First-principles data

At the HSE06+D3 level, TlAlSi2As4 [Ima2] shows a unit cell volume of 832.6 Å³ and a number of formula units Z of 4.

At the r²SCAN+rVV10 level, KTiW3Si8N16 [P-6m2] shows a conventional cell volume of 346.8 Å³, a number of atoms in the cell of 29 and a volume per atom of 11.96 Å³.

At the HSE level, As3AlN4 [R3m] shows a cell volume (hexagonal axes) of 410.2 Å³, a number of formula units Z of 3 and a volume per atom of 17.09 Å³.

According to PBEsol+D3(BJ), KNaZnO2 [C2/c] has a volume of the conventional unit cell of 290.0 Å³ and a number of formula units Z of 4.

At the r²SCAN level, Cd2GeSiO6 [P21/c] shows a unit cell volume of 195.4 Å³, a number of formula units Z of 2 and a volume per atom of 9.772 Å³.

According to r²SCAN, Zr2NiP [P21/m] has a volume of the conventional unit cell (8 atoms) of 133.8 Å³.

At the r²SCAN level, TmBi2O4Br [P4/mmm] shows a unit-cell volume (8 atoms) of 137.8 Å³.

According to MACE-MPA-0 (machine-learned potential), Sr2GeO4 [Ama2] has a cell volume (28 atoms) of 451.8 Å³.

According to r²SCAN, ScAgSe2 [P2/m] has a cell volume V (8 atoms) of 190.3 Å³.

According to PET-OMAD-S+D3(BJ) (machine-learned potential), In6AlBN2P6 [Imm2] has a volume of the conventional unit cell (32 atoms) of 628.2 Å³ and a volume per atom of 19.63 Å³.

At the GGA-PBEsol level, LaCrSe3 [R-3] shows a conventional cell volume (hexagonal axes, 30 atoms) of 667.6 Å³.

According to r²SCAN, BiCuCl4 [I41/a] has a volume of the unit cell of 558.5 Å³, a number of atoms in the cell of 24 and a volume per atom of 23.27 Å³.

At the r²SCAN level, L12 NbZn3 shows a unit cell volume (4 atoms) of 59.80 Å³.

At the r²SCAN level, BaRh2P2 [I4/mmm] shows a unit cell volume (10 atoms) of 198.3 Å³.

According to PET-OMat-S+D3(BJ) (machine-learned potential), 2H-SnS2 has a unit cell volume (3 atoms) of 67.82 Å³.

At the r²SCAN+D3(BJ) level, antifluorite K2Se shows a unit cell volume (Z = 4) of 441.9 Å³.